Calculated properties

When PtRhFeW [I-4m2, #119] is calculated with DFT (r2SCAN), the shear modulus is 137 GPa, the Young modulus is 351 GPa, the Poisson's ratio σ is 0.28, the density is 15.8 g/cm³, the bulk modulus −V(∂P/∂V) is 272 GPa and the universal anisotropy index A^U is 1.0.

When Mn3Fe2VP6O24 [P1, #1] is calculated with r2SCAN+U, the shear modulus is 55.2 GPa, the Young modulus is 146 GPa, the Poisson's ratio σ is 0.32, the density is 3.47 g/cm³, the bulk modulus −V(∂P/∂V) is 134 GPa and the universal anisotropy index A^U is 0.24.

We ran DFT (r2SCAN) on CaHfPt [P4/nmm] and found that its shear modulus is 28.1 GPa, its Young modulus is 74.8 GPa, its Poisson's ratio σ is 0.33, its density is 9.11 g/cm³, its bulk modulus −V(∂P/∂V) is 73.3 GPa and its universal anisotropy index A^U is 0.30.

We ran DFT (r2SCAN) on Sc2Sb [P4/nmm] and found that its shear modulus is 46.9 GPa, its Young modulus is 117 GPa, its Poisson's ratio σ is 0.25, its density is 5.04 g/cm³, its bulk modulus −V(∂P/∂V) is 76.4 GPa and its universal anisotropy index A^U is 0.31.

We ran DFT (r2SCAN) on Cr2WV3 [P4/mmm, #123] and found that its shear modulus is 68.8 GPa, its Young modulus is 181 GPa, its Poisson's ratio σ is 0.31, its density is 9.14 g/cm³, its bulk modulus −V(∂P/∂V) is 161 GPa and its universal anisotropy index A^U is 0.86.

We ran r2SCAN+rVV10 on La4Ru [Pnma] and found that its shear modulus is 15 GPa and its Young modulus is 38 GPa.

When La3Si [Cmcm] is calculated with DFT (r2SCAN), the shear modulus is 18.8 GPa, the Young modulus is 47.6 GPa, the Poisson's ratio σ is 0.27, the density is 5.63 g/cm³, the bulk modulus −V(∂P/∂V) is 33.4 GPa and the universal anisotropy index A^U is 0.49.

We ran DFT (r2SCAN) on Mg3Hf2Ni2 [Cmmm] and found that its shear modulus is 42.6 GPa, its Young modulus is 107 GPa, its Poisson's ratio σ is 0.25, its density is 6.91 g/cm³, its bulk modulus −V(∂P/∂V) is 68.3 GPa and its universal anisotropy index A^U is 1.7.

We ran DFT (r2SCAN) on AlNi4Hf [F-43m, #216] and found that its shear modulus is 80.6 GPa, its Young modulus is 213 GPa, its Poisson's ratio σ is 0.32, its density is 9.69 g/cm³, its bulk modulus −V(∂P/∂V) is 197 GPa and its universal anisotropy index A^U is 0.28.

We ran r2SCAN+rVV10 on C6H8ClCuN2 [C2/c, #15] and found that its shear modulus is 7.1 GPa, its Young modulus is 18.8 GPa, its Poisson's ratio σ is 0.33, its density is 1.93 g/cm³, its bulk modulus −V(∂P/∂V) is 15.9 GPa and its universal anisotropy index A^U is 3.9.

When Sn2IrY [Cmcm, #63] is calculated with DFT (r2SCAN), the shear modulus is 36.6 GPa, the Young modulus is 98.5 GPa, the Poisson's ratio σ is 0.35, the density is 9.85 g/cm³, the bulk modulus −V(∂P/∂V) is 104 GPa and the universal anisotropy index A^U is 1.4.

When WNa3O4Cl [P4/nmm, #129] is calculated with DFT (r2SCAN), the shear modulus is 24.1 GPa, the Young modulus is 60.2 GPa, the Poisson's ratio σ is 0.25, the density is 3.95 g/cm³, the bulk modulus −V(∂P/∂V) is 39.9 GPa and the universal anisotropy index A^U is 0.07.

We ran DFT (r2SCAN) on Ti2MnCo5B2 [P4/mbm] and found that its shear modulus is 137 GPa, its Young modulus is 338 GPa, its Poisson's ratio σ is 0.23, its density is 7.39 g/cm³, its bulk modulus −V(∂P/∂V) is 210 GPa and its universal anisotropy index A^U is 0.37.

When MoTi2Si6 [C222, #21] is calculated with DFT (r2SCAN), the shear modulus is 147 GPa, the Young modulus is 343 GPa, the Poisson's ratio σ is 0.17, the density is 4.85 g/cm³, the bulk modulus −V(∂P/∂V) is 171 GPa and the universal anisotropy index A^U is 0.11.

We ran DFT (r2SCAN) on IrRhCoV [Pmmm, #47] and found that its shear modulus is 150 GPa, its Young modulus is 377 GPa, its Poisson's ratio σ is 0.26, its density is 13.1 g/cm³, its bulk modulus −V(∂P/∂V) is 260 GPa and its universal anisotropy index A^U is 0.64.

We ran DFT (r2SCAN) on Pt5Sc [Cmmm, #65] and found that its shear modulus is 84.5 GPa, its Young modulus is 226 GPa, its Poisson's ratio σ is 0.34, its density is 18.1 g/cm³, its bulk modulus −V(∂P/∂V) is 231 GPa and its universal anisotropy index A^U is 0.50.

We ran DFT (PBEsol) on LaNiAl2 [Cmmm] and found that its shear modulus is 42 GPa and its Young modulus is 108 GPa.

We ran DFT (r2SCAN) on AgB3O5 [Pna2_1, #33] and found that its shear modulus is 58.7 GPa, its Young modulus is 153 GPa, its Poisson's ratio σ is 0.30, its density is 4.39 g/cm³, its bulk modulus −V(∂P/∂V) is 127 GPa and its universal anisotropy index A^U is 0.60.

When YSeO3F [P2_1/c, #14] is calculated with DFT (r2SCAN), the shear modulus is 45.4 GPa, the Young modulus is 112 GPa, the Poisson's ratio σ is 0.23, the density is 4.82 g/cm³, the bulk modulus −V(∂P/∂V) is 66.3 GPa and the universal anisotropy index A^U is 0.68.

When MoV2Sr3O9 [P4/mmm, #123] is calculated with DFT (r2SCAN), the shear modulus is 108 GPa and the Young modulus is 271 GPa.

When Sb2Se2S [R-3m, #166] is calculated with r2SCAN+rVV10, the shear modulus is 23 GPa and the Young modulus is 56 GPa.

We ran DFT (r2SCAN) on VAs2 [C2/m] and found that its shear modulus is 102 GPa and its Young modulus is 242 GPa.

When GaFeMnTi [F-43m, #216] is calculated with DFT (r2SCAN), the shear modulus is 60.8 GPa, the Young modulus is 154 GPa, the Poisson's ratio σ is 0.27, the density is 6.93 g/cm³, the bulk modulus −V(∂P/∂V) is 112 GPa and the universal anisotropy index A^U is 1.9.

When VCa2O3 [P-3m1, #164] is calculated with r2SCAN+U, the shear modulus is 92.8 GPa, the Young modulus is 227 GPa, the Poisson's ratio σ is 0.22, the density is 4.03 g/cm³, the bulk modulus −V(∂P/∂V) is 137 GPa and the universal anisotropy index A^U is 0.17.

We ran DFT (r2SCAN) on Pt5MoV4 [P4/mmm, #123] and found that its shear modulus is 137 GPa, its Young modulus is 338 GPa, its Poisson's ratio σ is 0.23, its density is 14.7 g/cm³, its bulk modulus −V(∂P/∂V) is 212 GPa and its universal anisotropy index A^U is 1.0.

When Ni4La2Ge3P [P4mm, #99] is calculated with DFT (r2SCAN), the shear modulus is 55.5 GPa, the Young modulus is 143 GPa, the Poisson's ratio σ is 0.29, the density is 7.51 g/cm³, the bulk modulus −V(∂P/∂V) is 113 GPa and the universal anisotropy index A^U is 0.26.

We ran DFT (r2SCAN) on Ir2Mg2B [Immm, #71] and found that its shear modulus is 52.6 GPa, its Young modulus is 141 GPa, its Poisson's ratio σ is 0.34, its density is 10.2 g/cm³, its bulk modulus −V(∂P/∂V) is 145 GPa and its universal anisotropy index A^U is 4.8.

When Cu4Zn3Al2 [P-3m1] is calculated with DFT (r2SCAN), the shear modulus is 49.8 GPa, the Young modulus is 133 GPa, the Poisson's ratio σ is 0.33, the density is 7.28 g/cm³, the bulk modulus −V(∂P/∂V) is 132 GPa and the universal anisotropy index A^U is 8.5.

When orthorhombic Mo3Sc2O12 is calculated with r2SCAN+U, the shear modulus is 24 GPa and the Young modulus is 58 GPa.

We ran DFT (r2SCAN) on G-phase Al12Mn and found that its shear modulus is 65.0 GPa, its Young modulus is 154 GPa, its Poisson's ratio σ is 0.19, its density is 3.03 g/cm³, its bulk modulus −V(∂P/∂V) is 81.7 GPa and its universal anisotropy index A^U is 0.00.

We ran r2SCAN+rVV10 on YZrSb [P4/nmm] and found that its shear modulus is 44.4 GPa, its Young modulus is 114 GPa, its Poisson's ratio σ is 0.29, its density is 6.61 g/cm³, its bulk modulus −V(∂P/∂V) is 89.0 GPa and its universal anisotropy index A^U is 0.96.

We ran DFT (r2SCAN) on Ga4IrNi3 [I4/mmm, #139] and found that its shear modulus is 53.6 GPa, its Young modulus is 147 GPa, its Poisson's ratio σ is 0.37, its density is 10.7 g/cm³, its bulk modulus −V(∂P/∂V) is 187 GPa and its universal anisotropy index A^U is 2.3.